Cu₂AsS₄ (space group I4̄2m) | r2SCAN meta-GGA | ħω_p (intraband, unscreened): 2.38 eV | lowest principal unscreened plasma frequency: 2.29 eV | lowest bulk plasmon energy: 19.33 eV | absorptance averaged over the solar spectrum in the opaque limit: 72 % | fraction of daylight transmitted by a 10-nm-thick film: 69 % | hyperbolic bandwidth: 0.00 eV
Bi4SeS2 (space group R-3m) | r2SCAN+rVV10 | formation enthalpy: -0.28 eV/atom
ordered Al₀.₅Ga₀.₅N (space group P3m1) | MACE-MPA-0+D3(BJ) (machine-learned potential) | cell volume per atom: 11.0 Å^3/atom
Y3PdO (space group Cmcm), (001) surface | r2SCAN meta-GGA | surface energy: 1.04 J/m²
AlIn₅P₄Sb₂ (space group P3m1), uniaxially strained by -0.75% along [11̄00] | GAM | lowest optical-branch frequency at the BZ center (negative for an imaginary mode): 26.18 cm⁻¹
Ga₂In₂NP₂As (space group Pmm2) | PET-OMAD-S (machine-learned potential) | cell volume per atom: 20.5 Å^3/atom
Sc₃Sb₄ (space group P4/nmm) | r2SCAN meta-GGA | formation enthalpy: -0.84 eV/atom
Al₄Nb₂Y (space group I4/mmm) | r2SCAN+DMFT at 600 K with a fixed double counting | smaller of the magnetic-ion shares of the valence and conduction band edge states in DMFT, taken as 0 when no gap exists or a wide band sets it: 0.00 %
(112̄0) Al₂In surface (space group P3̄m1), 7.5-Å-thick slab | r2SCAN meta-GGA | average nearest-neighbor distance: 2.807 Å | slab thickness d between the centres of the outermost atoms: 6.713 Å | minimum distance between any two atoms: 2.666 Å
Ga₆P₅As (space group P4̄m2) | DFT (PBEsol) | lowest optical-branch frequency at the BZ center (negative for an imaginary mode): 62.41 cm⁻¹ | direction-averaged lattice contribution to the thermal conductivity at 300 K: 42.91 W/mK | lattice contribution to the thermal conductivity normal to the c axis at 300 K: 48.05 W/mK | c-axis lattice thermal conductivity at 300 K: 32.62 W/mK | orientation-averaged phonon thermal conductivity at 300 K for isotopically pure material: 44.68 W/mK
NdScSb (space group I4/mmm) | r2SCAN+rVV10 | density of states at the Fermi level: 0.88 per eV per atom
Ag₂SmGe₂ (space group I4/mmm) | r2SCAN meta-GGA | per-atom electron population of the occupied Sm(5d) states: 2.2 | centroid of the occupied Sm 5d PDOS (E_F = 0): -2.59 eV | per-atom electron population of the occupied Ag(4d) states: 9.8 | centroid of the occupied Ag 4d PDOS (E_F = 0): -5.50 eV | per-atom electron population of the occupied Ge(4s) states: 1.4 | centroid of the occupied Ge 4s PDOS (E_F = 0): -9.25 eV
AlZn₂O₂N (space group Cmc2₁), O_N defect | DD-RSH-CAM | (+1/0) CTL above the VBM: 4.36 eV | donor ionization energy (+1/0): 0.05 eV
Zn₅Si (space group P6̄2m) | SOGGA11 | calculated band gap E_g: 0.00 eV
AlSc₂F₉ (space group P3̄m1), conduction electrons | r2SCAN+SOC (remark: The electrons are so heavy that they may hop rather than move in bands, which the calculation assumes) | maximum PF/τ at 300 K: 29 ×10¹⁰ W/(m K² s) | maximum PF/τ at 600 K: 36 ×10¹⁰ W/(m K² s) | maximum PF/τ at 900 K: 37 ×10¹⁰ W/(m K² s)
Ir₃CeB (space group Pm3̄m) | r2SCAN meta-GGA | cell volume per atom: 15.3 Å^3/atom
MoBaON₂ (space group C222₁) | r2SCAN meta-GGA | bulk modulus K: 116 GPa
YAG (Al₅Y₃O₁₂), V_O defect | HSE06 hybrid DFT (remark: further charges may be stable) | ZPL (h⁺ capture at q = +1): 3.65 eV | reorganization energy for hole capture by the q = +1 defect: 1.84 eV | mean phonon energy of the q → q + 1 hole-capture transition with q = +1: 52 meV | lower limit of the Huang-Rhys parameter for hole capture at q = +1: 35.6 | classical barrier for nonradiative hole capture in charge state +1: 0.45 eV | luminescence band maximum for radiative capture of a hole by the defect with charge +1: 1.81 eV
Pt₂PdCo (space group R3̄m) | r2SCAN meta-GGA | absorption cross section per unit volume of a small sphere in water from 400 to 700 nm: 13 μm²/μm³ | absorption cross section per unit volume of a small sphere in water from 700 to 1350 nm: 2.5 μm²/μm³
Ru₄Ba₂Ge₃As (space group Amm2) | r2SCAN meta-GGA (remark: metallic, and in good metals electrons carry most of the heat) | B/G ratio: 1.42 | v_l: 4.19 km s⁻¹ | transverse acoustic velocity: 2.52 km s⁻¹ | average elastic wave velocity v_m: 2.79 km s⁻¹ | Debye temperature θ_D: 300 K | minimum lattice thermal conductivity κ_min: 0.67 W/mK
Ta₃N₅ (space group Cmcm), Co_Ta defect, Wyckoff position 4c at (0, 0.2, 0.25), chemical potentials set by the host's decomposition phases | r2SCAN with HSE06 band edges (remark: further charges may be stable) | defect formation energy of the +2 charge state for E_F at the valence band edge: 2.32 eV | defect formation energy of the -1 charge state for E_F at the valence band edge: 6.25 eV | defect formation energy of the -2 charge state for E_F at the valence band edge: 7.20 eV | defect formation energy of the -3 charge state for E_F at the valence band edge: 8.53 eV
ZnRb₂H₄ (space group Pnma), Sr_Rb defect, 4c position, (x, y, z) = (0.02, 0.25, 0.18) | r2SCAN with HSE06 band edges | (+1/-1) CTL above the VBM: 4.80 eV | (+1/-1) CTL below the CBM: 0.39 eV
CdBaGe (space group P6₃/mmc), conduction electrons | r2SCAN+SOC (remark: The undoped crystal's own electrons and holes change the coefficient by 10 μV/K or more up to 10²⁰ per cm³ at 300 K, up to 10²¹ at 600 K and up to 10²¹ at 900 K, and the second set's often at heavier doping and lower temperature too. Those values hang on the overlap, and on giving electrons and holes the same relaxation time. r2SCAN can close a real gap. HSE06 gives these bands no gap) | thermoelectric power at 600 K and a carrier density of 1e+18 cm⁻³: -4 μV/K | thermoelectric power at 600 K and a carrier density of 1e+19 cm⁻³: -6 μV/K | thermoelectric power at 600 K and a carrier density of 1e+20 cm⁻³: -21 μV/K | thermoelectric power at 600 K and a carrier density of 1e+21 cm⁻³: -71 μV/K
CrMo₃ (space group Immm) | MACE-MPA-0 (machine-learned potential) | lowest optical-branch frequency at the BZ center (negative for an imaginary mode): 141.5 cm⁻¹